First-principles data

With r2SCAN meta-GGA, we obtain for Ca5LaN4 (#12) a cohesive energy (E_coh) of 4.32 eV per atom and a D_calc of 3.20 g/cm³.

With r2SCAN+rVV10, we obtain for Ga2AmSe4 (#66) a cohesive energy (E_coh) of 3.90 eV per atom, a D_calc of 6.48 g/cm³ and a DFT+SOC formation energy of -1.082 eV per atom.